DFT results

tetragonal ordered Hg$_{0.5}$Zn$_{0.5}$Se in #115
functional: r2SCAN+rVV10 and r2SCAN
orientationally averaged clamped-ion permittivity: 9.16

orthorhombic MgTa$_2$S$_4$ in #44
functional: DFT-r2SCAN
orientationally averaged clamped-ion permittivity: 11.18